{"formula": "Ba3B2S6", "sg": "No. 15", "xc": "r2SCAN+rVV10", "√⟨u_a²⟩ of Ba at 298 K [Å]": 0.105, "root-mean-square displacement of barium atoms along b at 298 K [Å]": 0.112, "root-mean-square displacement of barium along the c axis at 298 K [Å]": 0.109, "√⟨u_a²⟩ of B at 298 K [Å]": 0.107, "root-mean-square displacement of boron atoms along b at 298 K [Å]": 0.103, "root-mean-square displacement of boron along the c axis at 298 K [Å]": 0.106}
{"formula": "Ca2LaRuO6", "sg": "P-1", "xc": "r2SCAN", "√⟨u_a²⟩ of Ru at 298 K [Å]": 0.058, "root-mean-square displacement of ruthenium atoms along b at 298 K [Å]": 0.057, "root-mean-square displacement of ruthenium along the c axis at 298 K [Å]": 0.060, "√⟨u_a²⟩ of O at 298 K [Å]": 0.090, "root-mean-square displacement of oxygen atoms along b at 298 K [Å]": 0.089, "root-mean-square displacement of oxygen along the c axis at 298 K [Å]": 0.096}
{"formula": "Sb8Se3S9", "sg": "P-1", "xc": "r2SCAN+rVV10", "√⟨u_a²⟩ of S at 298 K [Å]": 0.111, "root-mean-square displacement of sulfur atoms along b at 298 K [Å]": 0.120, "root-mean-square displacement of sulfur along the c axis at 298 K [Å]": 0.124}
{"formula": "MnTeSe4", "sg": "C2/m", "xc": "r2SCAN+rVV10", "√⟨u_a²⟩ of Se at 298 K [Å]": 0.123, "root-mean-square displacement of selenium atoms along b at 298 K [Å]": 0.104, "root-mean-square displacement of selenium along the c axis at 298 K [Å]": 0.117}
{"formula": "CaTi5O11", "sg": "Pnma", "xc": "r2SCAN", "√⟨u_a²⟩ of Ca at 298 K [Å]": 0.074, "root-mean-square displacement of calcium atoms along b at 298 K [Å]": 0.129, "root-mean-square displacement of calcium along the c axis at 298 K [Å]": 0.080, "√⟨u_a²⟩ of Ti at 298 K [Å]": 0.063, "root-mean-square displacement of titanium atoms along b at 298 K [Å]": 0.069, "root-mean-square displacement of titanium along the c axis at 298 K [Å]": 0.062}
{"formula": "Ta2Si", "sg": "I4/mcm", "xc": "r2SCAN", "root-mean-square displacement of tantalum along the c axis at 298 K [Å]": 0.054, "root-mean-square displacement of tantalum perpendicular to the c axis at 298 K [Å]": 0.054, "root-mean-square displacement of silicon along the c axis at 298 K [Å]": 0.056, "root-mean-square displacement of silicon perpendicular to the c axis at 298 K [Å]": 0.058}
{"formula": "MgGaF5", "sg": "No. 20", "xc": "r2SCAN", "√⟨u_a²⟩ of F at 298 K [Å]": 0.096, "root-mean-square displacement of fluorine atoms along b at 298 K [Å]": 0.092, "root-mean-square displacement of fluorine along the c axis at 298 K [Å]": 0.096}
{"formula": "Y3ScS6", "sg": "No. 11", "xc": "r2SCAN", "√⟨u_a²⟩ of Y at 298 K [Å]": 0.087, "root-mean-square displacement of yttrium atoms along b at 298 K [Å]": 0.079, "root-mean-square displacement of yttrium along the c axis at 298 K [Å]": 0.088, "√⟨u_a²⟩ of Sc at 298 K [Å]": 0.083, "root-mean-square displacement of scandium atoms along b at 298 K [Å]": 0.091, "root-mean-square displacement of scandium along the c axis at 298 K [Å]": 0.089}
{"formula": "Ca4SiP4", "sg": "P42/nmc", "xc": "r2SCAN", "root-mean-square displacement of calcium along the c axis at 298 K [Å]": 0.103, "root-mean-square displacement of calcium perpendicular to the c axis at 298 K [Å]": 0.095, "root-mean-square displacement of silicon along the c axis at 298 K [Å]": 0.078, "root-mean-square displacement of silicon perpendicular to the c axis at 298 K [Å]": 0.081, "root-mean-square displacement of phosphorus along the c axis at 298 K [Å]": 0.096, "root-mean-square displacement of phosphorus perpendicular to the c axis at 298 K [Å]": 0.087}
{"formula": "chromium diboride", "sg": "No. 194", "xc": "r2SCAN", "root-mean-square displacement of chromium along the c axis at 298 K [Å]": 0.042, "root-mean-square displacement of chromium perpendicular to the c axis at 298 K [Å]": 0.047, "root-mean-square displacement of boron along the c axis at 298 K [Å]": 0.062, "root-mean-square displacement of boron perpendicular to the c axis at 298 K [Å]": 0.056}
{"formula": "AgCu2TaS4", "sg": "No. 111", "xc": "r2SCAN", "root-mean-square displacement of sulfur along the c axis at 298 K [Å]": 0.114, "root-mean-square displacement of sulfur perpendicular to the c axis at 298 K [Å]": 0.107}
{"formula": "Sr2Si2O5(OH)2·H2O", "sg": "Fdd2", "xc": "r2SCAN", "√⟨u_a²⟩ of Sr at 298 K [Å]": 0.084, "root-mean-square displacement of strontium atoms along b at 298 K [Å]": 0.088, "root-mean-square displacement of strontium along the c axis at 298 K [Å]": 0.092, "√⟨u_a²⟩ of H at 298 K [Å]": 0.161, "root-mean-square displacement of hydrogen atoms along b at 298 K [Å]": 0.151, "root-mean-square displacement of hydrogen along the c axis at 298 K [Å]": 0.142}
{"formula": "BaMnSiSe4", "sg": "P21/m", "xc": "r2SCAN+rVV10", "√⟨u_a²⟩ of Si at 298 K [Å]": 0.103, "root-mean-square displacement of silicon atoms along b at 298 K [Å]": 0.107, "root-mean-square displacement of silicon along the c axis at 298 K [Å]": 0.100, "√⟨u_a²⟩ of Se at 298 K [Å]": 0.119, "root-mean-square displacement of selenium atoms along b at 298 K [Å]": 0.148, "root-mean-square displacement of selenium along the c axis at 298 K [Å]": 0.114}
{"formula": "Mg2SnSiP4", "sg": "I-4", "xc": "r2SCAN", "root-mean-square displacement of magnesium along the c axis at 298 K [Å]": 0.114, "root-mean-square displacement of magnesium perpendicular to the c axis at 298 K [Å]": 0.104, "root-mean-square displacement of tin along the c axis at 298 K [Å]": 0.089, "root-mean-square displacement of tin perpendicular to the c axis at 298 K [Å]": 0.091, "root-mean-square displacement of silicon along the c axis at 298 K [Å]": 0.084, "root-mean-square displacement of silicon perpendicular to the c axis at 298 K [Å]": 0.086}
{"formula": "ilmenite-type CuVO3", "sg": "No. 148", "xc": "r2SCAN", "root-mean-square displacement of copper along the c axis at 298 K [Å]": 0.100, "root-mean-square displacement of copper perpendicular to the c axis at 298 K [Å]": 0.090, "root-mean-square displacement of vanadium along the c axis at 298 K [Å]": 0.074, "root-mean-square displacement of vanadium perpendicular to the c axis at 298 K [Å]": 0.072, "root-mean-square displacement of oxygen along the c axis at 298 K [Å]": 0.090, "root-mean-square displacement of oxygen perpendicular to the c axis at 298 K [Å]": 0.080}
{"formula": "Nb4CoP", "sg": "P4/mcc", "xc": "r2SCAN", "root-mean-square displacement of niobium along the c axis at 298 K [Å]": 0.065, "root-mean-square displacement of niobium perpendicular to the c axis at 298 K [Å]": 0.061, "root-mean-square displacement of cobalt along the c axis at 298 K [Å]": 0.055, "root-mean-square displacement of cobalt perpendicular to the c axis at 298 K [Å]": 0.064, "root-mean-square displacement of phosphorus along the c axis at 298 K [Å]": 0.067, "root-mean-square displacement of phosphorus perpendicular to the c axis at 298 K [Å]": 0.064}